DFT results

r²SCAN gives As2O9Sr2Ti (space group Cc) a bulk modulus of 95 GPa. r²SCAN+rVV10 gives Cu2Mn3Te4 (space group I-42m) a bulk modulus of 46 GPa.